Computed values

MgYPt2Si2 [P-3m1] by MACE-MPA-0 (machine-learned potential) => shear modulus (Hill average) 51.42 GPa, Young's modulus (Hill average) 133.2 GPa, elastic constant C11 240.5 GPa, elastic constant C12 103.0 GPa, elastic constant C13 60.45 GPa, elastic constant C33 121.2 GPa
ScTi2Ru3 [P4/mmm] by PET-MAD-S 1.6 (machine-learned potential) => shear modulus (Hill average) 81.59 GPa, Young's modulus (Hill average) 209.3 GPa, elastic constant C11 366.8 GPa, elastic constant C12 65.50 GPa, elastic constant C13 59.30 GPa, elastic constant C33 343.9 GPa
In4PAs2Sb [P-4m2] by PET-OMAD-S (machine-learned potential) => shear modulus (Hill average) 23.14 GPa, Young's modulus (Hill average) 60.47 GPa, elastic constant C11 87.30 GPa, elastic constant C12 25.80 GPa, elastic constant C13 42.97 GPa, elastic constant C33 70.78 GPa
Ca8Cu [Fm-3m] by PET-OMat-S (machine-learned potential) => shear modulus (Hill average) 8.40 GPa, Young's modulus (Hill average) 21.87 GPa, elastic constant C11 26.21 GPa, elastic constant C12 14.51 GPa, elastic constant C44 10.70 GPa, Poisson's ratio (Hill average) 0.302
V2MoN3 [R32] by PET-OMAD-S (machine-learned potential) => shear modulus (Hill average) 224.8 GPa, Young's modulus (Hill average) 548.4 GPa, highest zone-centre vibration of the computed cell 631.9 cm⁻¹, energy of mixing from MoN and VN in the P-6m2 structure -58.14 meV/atom, Poisson's ratio (Hill average) 0.220, longitudinal speed of sound in a polycrystal 9.149 km/s
Hf3NbFe4 [P4/mmm] by GGA-PBEsol => shear modulus (Hill average) 74.50 GPa, Young's modulus (Hill average) 198.1 GPa, elastic constant C11 334.6 GPa, elastic constant C12 118.3 GPa, elastic constant C13 131.7 GPa, elastic constant C33 311.3 GPa
Cs2K2Cd4AsP3 [Cm] by GGA-PBEsol => shear modulus (Hill average) 19.95 GPa, Young's modulus (Hill average) 49.33 GPa, highest zone-centre vibration of the computed cell 297.3 cm⁻¹, energy of mixing from CsKCd2P2 and CsKCd2As2 in the P-3m1 structure 2.240 meV/atom, Poisson's ratio (Hill average) 0.236, longitudinal speed of sound in a polycrystal 3.603 km/s
TiTaNb2Mo4 [R-3m] by PET-MAD-S 1.6 (machine-learned potential) => shear modulus (Hill average) 53.23 GPa, Young's modulus (Hill average) 143.1 GPa, elastic constant C11 223.7 GPa, elastic constant C12 116.7 GPa, elastic constant C13 120.0 GPa, elastic constant C33 217.8 GPa
CuW8 [I4/mmm] by EAM (force field) => shear modulus (Hill average) 140.4 GPa, Young's modulus (Hill average) 358.2 GPa, elastic constant C11 430.4 GPa, elastic constant C12 180.4 GPa, elastic constant C13 177.9 GPa, elastic constant C33 461.5 GPa
Cd2ZnHgTe4 [Pm] by PET-OMat-S (machine-learned potential) => shear modulus (Hill average) 14.89 GPa, Young's modulus (Hill average) 39.25 GPa, highest zone-centre vibration of the computed cell 161.0 cm⁻¹, energy of mixing from CdHgTe2 and CdZnTe2 in the Pmc21 structure 5.877 meV/atom, Poisson's ratio (Hill average) 0.318, longitudinal speed of sound in a polycrystal 3.052 km/s
Cd3Hg5S4Se4 [P3m1] by MACE-MPA-0 (machine-learned potential) => shear modulus (Hill average) 13.47 GPa, Young's modulus (Hill average) 36.56 GPa, elastic constant C11 61.22 GPa, elastic constant C12 36.09 GPa, elastic constant C13 28.92 GPa, elastic constant C33 74.66 GPa
MgPd2Zn [P4/mmm] by PET-OMat-S (machine-learned potential) => shear modulus (Hill average) 48.85 GPa, Young's modulus (Hill average) 128.5 GPa, elastic constant C11 174.2 GPa, elastic constant C12 76.76 GPa, elastic constant C13 100.0 GPa, elastic constant C33 140.8 GPa
Ba2Mg4P2SbAs [I4mm] by SevenNet-l3i5 (machine-learned potential) => shear modulus (Hill average) 11.87 GPa, Young's modulus (Hill average) 32.07 GPa, elastic constant C11 66.48 GPa, elastic constant C12 22.11 GPa, elastic constant C13 22.56 GPa, elastic constant C33 55.59 GPa
Hg3STe2 [P3m1] by GGA-PBEsol => shear modulus (Hill average) 13.08 GPa, Young's modulus (Hill average) 35.77 GPa, elastic constant C11 62.12 GPa, elastic constant C12 38.36 GPa, elastic constant C13 31.30 GPa, elastic constant C33 78.32 GPa
Sc3Fe2Cu6Ni [R-3m] by PET-OMat-S (machine-learned potential) => shear modulus (Hill average) 42.47 GPa, Young's modulus (Hill average) 113.5 GPa, elastic constant C11 170.0 GPa, elastic constant C12 97.78 GPa, elastic constant C13 76.77 GPa, elastic constant C33 199.9 GPa
Ca4O3F2 [C2/m] by GGA-PBEsol => shear modulus (Hill average) 43.72 GPa, Young's modulus (Hill average) 111.5 GPa, Poisson's ratio (Hill average) 0.275, longitudinal speed of sound in a polycrystal 6.825 km/s, transverse speed of sound in a polycrystal 3.804 km/s